Calculations on rhombohedral C1 P2 Sr1 in #166 with rev-vdW-DF2 yield a lowest optical phonon at the zone centre (negative if imaginary) of 114.7 cm⁻¹. Calculations on tetragonal C1 N2 Nb1 Zr2 in #107 with MACE-MPA-0 (machine-learned potential) yield a lowest optical phonon at the zone centre (negative if imaginary) of 110.5 cm⁻¹. With DFT-PBEsol, we obtain for hcp cadmium a lowest optical phonon at the zone centre (negative if imaginary) of 37.77 cm⁻¹. With PET-MAD-S 1.6 (machine-learned potential), we obtain for rhombohedral C1 P1 V1 W1 in #160 a lowest optical phonon at the zone centre (negative if imaginary) of 211.5 cm⁻¹. With SevenNet-0 (machine-learned potential), we obtain for orthorhombic Co1 Mo2 Ni1 in #47 a lowest optical phonon at the zone centre (negative if imaginary) of 44.75 cm⁻¹. Calculations on hexagonal Ga2 Y1 in #191 (cell parameters taken from YSi₂) with DFT-PBEsol (remark: doubtful) yield a lowest optical phonon at the zone centre (negative if imaginary) of 42.46 cm⁻¹. With DFT (LDA), we obtain for orthorhombic ordered Ti₀.₅Hf₀.₅Si in #47 a lowest optical phonon at the zone centre (negative if imaginary) of 69.14 cm⁻¹. With DFT-PBEsol, we obtain for trigonal Lu1 O3 Y1 in #156 a lowest optical phonon at the zone centre (negative if imaginary) of 120.4 cm⁻¹, a mean electronic relative permittivity of 4.566, a mean lattice thermal conductivity at 300 K of 4.877 W/(m K), a lattice thermal conductivity across the c axis at 300 K of 5.022 W/(m K), a lattice thermal conductivity along the c axis at 300 K of 4.587 W/(m K) and a mean lattice thermal conductivity at 300 K with a single isotope of each element of 4.878 W/(m K). With DFT-PBEsol, we obtain for tetragonal Ag1 Al5 Mo1 W1 in #123 a lowest optical phonon at the zone centre (negative if imaginary) of 62.53 cm⁻¹. Calculations on alpha-AlF3 in R-3c (-3% biaxial strain in the (0001) plane) with DFT-PBEsol yield a lowest optical phonon at the zone centre (negative if imaginary) of 135.8 cm⁻¹, a mean lattice thermal conductivity at 300 K of 19.61 W/(m K), a lattice thermal conductivity across the c axis at 300 K of 16.86 W/(m K), a lattice thermal conductivity along the c axis at 300 K of 25.12 W/(m K) and a mean lattice thermal conductivity at 300 K with a single isotope of each element of 19.61 W/(m K). Experiment gives AlF3 (phase not stated) a thermal conductivity of 0.31 W/(m K) (cross-plane, 0.194-0.544 um film on sapphire). With DFT-PBEsol, we obtain for TiRhAl2 in P4/mmm a lowest optical phonon at the zone centre (negative if imaginary) of 146.8 cm⁻¹, a resistivity from phonons at 300 K (in the basal plane) of 20.91 μΩ cm, a resistivity from phonons at 300 K (along c) of 34.56 μΩ cm, an electron-phonon coupling constant λ of 0.493 and an electrons' mean free path at 300 K of 5.402 nm. Calculations on hexagonal close-packed rhenium (ε_biax = +1.2% in the (0001) plane) with DFT-r2SCAN yield a lowest optical phonon at the zone centre (negative if imaginary) of 36.21 cm⁻¹, a resistivity from phonons at 300 K (in the basal plane) of 22.95 μΩ cm, a resistivity from phonons at 300 K (along c) of 16.39 μΩ cm, an electron-phonon coupling constant λ of 1.022 and an electrons' mean free path at 300 K of 3.651 nm. Measurements on unstrained Re (P63/mmc) find an electron–phonon coupling constant of 0.46 (by McMillan's formula). Measurements on unstrained Re (hcp, P63/mmc) find a resistivity of 21.02 μΩ cm (single crystal, in the basal plane, 300 K) and a resistivity of 17.63 μΩ cm (single crystal, along c, 300 K). Calculations on γ-titanium aluminide (at 4 gigapascals) with DFT (LDA) yield a lowest optical phonon at the zone centre (negative if imaginary) of 285.9 cm⁻¹. Calculations on ScInN2 in R3m with PET-OMat-S+D3(BJ) (machine-learned potential) yield a lowest optical phonon at the zone centre (negative if imaginary) of 103.0 cm⁻¹. With PET-OMat-S (machine-learned potential), we obtain for rhombohedral diyttrium carbide in #166 a lowest optical phonon at the zone centre (negative if imaginary) of 130.0 cm⁻¹. With DFT-PBEsol, we obtain for orthorhombic C1 Nb1 W1 in #31 a lowest optical phonon at the zone centre (negative if imaginary) of 132.3 cm⁻¹, an electron-phonon coupling constant λ of 0.429 and an electrons' mean free path at 300 K of 6.196 nm. Calculations on ZrTaAl2 in P4/mmm with DFT-PBEsol yield a lowest optical phonon at the zone centre (negative if imaginary) of 103.1 cm⁻¹, a resistivity from phonons at 300 K (in the basal plane) of 16.43 μΩ cm, a resistivity from phonons at 300 K (along c) of 19.64 μΩ cm, an electron-phonon coupling constant λ of 0.473 and an electrons' mean free path at 300 K of 7.430 nm. With DFT-PBEsol, we obtain for wurtzite zinc oxide (-1% strain applied along the [0001] axis) a lowest optical phonon at the zone centre (negative if imaginary) of 94.16 cm⁻¹, a mean lattice thermal conductivity at 300 K of 47.33 W/(m K), a lattice thermal conductivity across the c axis at 300 K of 45.29 W/(m K), a lattice thermal conductivity along the c axis at 300 K of 51.41 W/(m K) and a mean lattice thermal conductivity at 300 K with a single isotope of each element of 52.68 W/(m K). Experimentally, unstrained ZnO (P63mc) has a thermal conductivity of 60 W/(m K) (ceramic, 298 K, 0.5% porosity) and a thermal conductivity of 54 W/(m K) (single crystal, along c, 300 K). Experimentally, unstrained ZnO (wurtzite, P63mc) has a thermal conductivity of 60 W/(m K) (in the basal plane). Calculations on antifluorite lithium selenide with DFT-PBEsol yield a lowest optical phonon at the zone centre (negative if imaginary) of 288.1 cm⁻¹, a mean lattice thermal conductivity at 300 K of 11.10 W/(m K) and a mean lattice thermal conductivity at 300 K with a single isotope of each element of 12.14 W/(m K). With PET-MAD-S 1.6 (machine-learned potential), we obtain for cubic Mo2 Ta1 W1 in #225 a lowest optical phonon at the zone centre (negative if imaginary) of 144.4 cm⁻¹. Calculations on trigonal Ga1 In1 N3 Sc1 in #156 with PET-MAD-S 1.6+D3(BJ) (machine-learned potential) yield a lowest optical phonon at the zone centre (negative if imaginary) of 109.9 cm⁻¹. With PET-MAD-S 1.6 (machine-learned potential), we obtain for rhombohedral C2 Si1 Ta1 in #166 a lowest optical phonon at the zone centre (negative if imaginary) of 142.3 cm⁻¹. Calculations on hieratite (potassium hexafluorosilicate) with DFT-PBEsol yield a lowest optical phonon at the zone centre (negative if imaginary) of 49.85 cm⁻¹. Calculations on monoclinic Mo3 Ti1 in #10 with DFT-r2SCAN yield a lowest optical phonon at the zone centre (negative if imaginary) of 188.8 cm⁻¹.